DFT results

HSE predicts that Sn2KS4 (Cm, #8) has a unit-cell volume of 845.5 Å³ and a number of formula units Z of 4.
MACE-MPA-0 (machine-learned potential) gives SnCu2Ag (Pmm2, #25) a volume of the unit cell of 129.4 Å³ and a number of formula units Z of 2.
SevenNet-0 (machine-learned potential) gives CuIr2 (Fm-3m, #225) a conventional cell volume of 183.9 Å³ and a number of atoms in the cell of 12.
r²SCAN predicts that MnAl2 (Fm-3m, #225) has a unit-cell volume (12 atoms) of 211.2 Å³.